Simulation summary

tungsten sulfide selenide (P3̄m1), hole self-trapping
functional: r²SCAN+rVV10
remark: no self-trapped carrier was found
trapping energy: 0.00 eV

Ge₂SeS (P2₁/m), self-localized electron
functional: r²SCAN+rVV10
remark: no self-trapped carrier was found
trapping energy: 0.00 eV

SnCd₂SiAs₄ (I4̄), self-localized electron
functional: r²SCAN+rVV10
remark: no self-trapped carrier was found
trapping energy: 0.00 eV

ZnMg₂Te₃ (Cc), self-localized electron
functional: r²SCAN+rVV10
remark: no self-trapped carrier was found
trapping energy: 0.00 eV